| Formula | Space group | Method | Conventional cell volume [Å³] | Number of formula units Z |
|---|---|---|---|---|
| PdAuSn8 | C222 | LDA | 471.7 | 2 |